Q: What does r2SCAN meta-GGA give for tetragonal Cu₂SiO₄ (space group #122) (remark: doubtful)?
A: The unit cell volume (28 atoms) is 314.9 Å³ and the volume per atom is 11.24 Å³.

Task: estimate the r2SCAN meta-GGA result for trigonal La₂Al₇ (space group #164).
Answer: unit cell volume (9 atoms) 190.7 Å³ and volume per atom 21.19 Å³

Q: What does r2SCAN+D4 give for orthorhombic Ta₂AsS₁₀ (space group #18)?
A: The unit cell volume is 1348 Å³, the number of atoms in the cell is 52 and the volume per atom is 25.92 Å³.

Q: What does r2SCAN meta-GGA give for tetragonal HfZrN₂ (space group #123)?
A: The unit cell volume is 47.24 Å³ and the number of atoms in the cell is 4.

Task: estimate the r2SCAN meta-GGA result for CsAgTe (space group P63/mmc).
Answer: unit cell volume (6 atoms) 226.8 Å³

Q: What does mBEEF give for tetragonal Ba₂ZnAl (space group #123)?
A: The unit cell volume (Z = 1) is 144.7 Å³.

Q: What does r2SCAN meta-GGA give for cubic La₃Mg₂Pd₆ (space group #229)?
A: The unit cell volume is 943.8 Å³ and the number of formula units Z is 4.

Task: estimate the rigid-ion Morse (force field) result for triclinic SrCaSn₄O₁₀ (space group #1).
Answer: unit cell volume 215.1 Å³ and number of formula units Z 1

Q: What does r2SCAN+SOC give for rhombohedral Ta₂Nb₃Ge (space group #166)?
A: The unit cell volume (hexagonal axes, 18 atoms) is 320.0 Å³.

Q: What does DFT (PBE) give for half-Heusler TiNiSb?
A: The unit cell volume (Z = 4) is 210.8 Å³.

Q: What does HISS give for tetragonal Zn₂SnGeP₄ (space group #82)?
A: The unit cell volume is 336.8 Å³ and the number of atoms in the cell is 16.

Task: estimate the PET-OMat-S (machine-learned potential) result for orthorhombic AuPd₄ (space group #71).
Answer: unit cell volume (Z = 2) 158.4 Å³

Q: What does r2SCAN+rVV10 give for cubic ZrV₄W (space group #216)?
A: The unit cell volume is 361.4 Å³, the number of formula units Z is 4 and the volume per atom is 15.06 Å³.

Task: estimate the DFT (PBE) result for trigonal Si₃C₂Ge (space group #156).
Answer: unit cell volume 79.41 Å³, number of formula units Z 1 and volume per atom 13.23 Å³

Task: estimate the BEEF-vdW result for hexagonal Ni₂Mo₃O₈ (space group #186).
Answer: unit cell volume (Z = 2) 292.5 Å³ and volume per atom 11.25 Å³

Task: estimate the DFT (PBEsol) result for tetragonal SrLaNb₂O₆ (space group #121).
Answer: unit cell volume 258.2 Å³, number of atoms in the cell 20 and volume per atom 12.91 Å³

Task: estimate the SevenNet-l3i5 (machine-learned potential) result for CrHfC2 (space group I41/amd).
Answer: unit cell volume 171.7 Å³ and number of formula units Z 4

Task: estimate the r2SCAN meta-GGA result for monoclinic Ni₃ZnB₂ (space group #12).
Answer: unit cell volume (24 atoms) 220.3 Å³ and volume per atom 9.180 Å³

Q: What does r2SCAN meta-GGA give for tetragonal Ce₃PaSc₂ (space group #141)?
A: The unit cell volume is 625.0 Å³ and the number of atoms in the cell is 24.

Q: What does DFT (PBEsol) give for CsCl-type AlIr?
A: The unit cell volume (Z = 1) is 26.82 Å³ and the volume per atom is 13.41 Å³.

Task: estimate the r2SCAN meta-GGA result for rhombohedral Tl₄TiRu₃O₁₄ (space group #166).
Answer: unit cell volume (hexagonal axes, Z = 3) 803.9 Å³

Q: What does HSE06+D3 give for Na2CdSnS4 (space group I-4)?
A: The unit cell volume is 401.8 Å³, the number of formula units Z is 2 and the volume per atom is 25.11 Å³.

Q: What does MACE-MPA-0 (machine-learned potential) give for hexagonal MgPtGa (space group #187)?
A: The unit cell volume is 50.01 Å³ and the number of formula units Z is 1.

Task: estimate the WC result for PbSn3Te2Se2 (space group Cmmm).
Answer: unit cell volume (Z = 2) 479.3 Å³ and volume per atom 29.96 Å³